First-principles data

| Formula | Symmetry | Functional | Result |
|---|---|---|---|
| triclinic B9 Rb4 S9 | P1̄, #2 | r2SCAN | electron DOS effective mass 2.6 m_0; Nc at 300 K 1.1e+20 per cm³; energy difference between the first and second conduction bands 0.04 eV; mh* 7.4 m_0; mdh* 8.2 m_0; effective valence band density of states (300 K) 5.8e+20 per cm³ |
| BaThWN4 | P21/m | r2SCAN | electron DOS effective mass 2.0 m_0; Nc at 300 K 7.3e+19 per cm³; energy difference between the first and second conduction bands 0.02 eV; mh* 3.8 m_0; mdh* 5.5 m_0; effective valence band density of states (300 K) 3.2e+20 per cm³ |
| CsKI2 | R-3m | r2SCAN+rVV10 | electron DOS effective mass 0.35 m_0; Nc at 300 K 5.1e+18 per cm³; energy difference between the first and second conduction bands 1.37 eV; mh* 2.5 m_0; mdh* 3.9 m_0; effective valence band density of states (300 K) 1.9e+20 per cm³ |
| monoclinic Ac1 In1 La1 N3 | P2₁/m, #11 | r2SCAN | electron DOS effective mass 1.2 m_0; Nc at 300 K 3.5e+19 per cm³; energy difference between the first and second conduction bands 0.19 eV; mh* 1.2 m_0; mdh* 2.7 m_0; effective valence band density of states (300 K) 1.1e+20 per cm³ |
| Ba3Ce2O5Cl2 | I4/mmm | r2SCAN+U | electron DOS effective mass 1.2 m_0; Nc at 300 K 3.2e+19 per cm³; gap to the next-higher conduction band in the same spin channel 0.25 eV; mdh* 36 m_0; effective valence band density of states (300 K) 5.5e+21 per cm³; energy separation to the next valence band of the same spin 0.00 eV |
| monoclinic F8 Ge1 Hg2 | C2/m, #12 | r2SCAN | electron DOS effective mass 0.43 m_0; Nc at 300 K 7e+18 per cm³; energy difference between the first and second conduction bands 2.77 eV; mh* 2.9 m_0; mdh* 18 m_0; effective valence band density of states (300 K) 2e+21 per cm³ |
| monoclinic Bi2 Ca4 O9 | P2₁/c, #14 | r2SCAN | electron DOS effective mass 0.85 m_0; Nc at 300 K 2e+19 per cm³; energy difference between the first and second conduction bands 0.00 eV; mh* 5.6 m_0; mdh* 6.4 m_0; effective valence band density of states (300 K) 4.1e+20 per cm³ |
| K2MnV4O12 | P21/c | r2SCAN+U | electron DOS effective mass 2.7 m_0; Nc at 300 K 1.1e+20 per cm³; gap to the next-higher conduction band in the same spin channel 0.00 eV; energy of the opposite-spin conduction band minimum above the CBM 0.13 eV; mh* 4.1 m_0; mdh* 3.1 m_0 |
| Pb2CrO4(TeO3) | P21/c | r2SCAN | electron DOS effective mass 17 m_0; Nc at 300 K 1.8e+21 per cm³; energy difference between the first and second conduction bands 0.00 eV; mh* 1.6 m_0; mdh* 1.8 m_0; effective valence band density of states (300 K) 5.8e+19 per cm³ |
| monoclinic C₁₀H₈N₄O₂ | P2₁/c, #14 | r2SCAN+rVV10 | electron DOS effective mass 22 m_0; Nc at 300 K 2.6e+21 per cm³; energy difference between the first and second conduction bands 0.00 eV; mh* 5.0 m_0; mdh* 9.2 m_0; effective valence band density of states (300 K) 7e+20 per cm³ |
| rhombohedral Au1 K2 Rb3 Sb2 | R3̄m, #166 | r2SCAN+rVV10 | electron DOS effective mass 0.23 m_0; Nc at 300 K 2.7e+18 per cm³; energy difference between the first and second conduction bands 0.92 eV; mh* 1.9 m_0; mdh* 4.2 m_0; effective valence band density of states (300 K) 2.1e+20 per cm³ |
| monoclinic Ag1 Se1 Te1 Y1 | P2₁, #4 | r2SCAN+rVV10 | electron DOS effective mass 0.70 m_0; Nc at 300 K 1.5e+19 per cm³; energy difference between the first and second conduction bands 0.11 eV; mh* 0.44 m_0; mdh* 0.44 m_0; effective valence band density of states (300 K) 7.2e+18 per cm³ |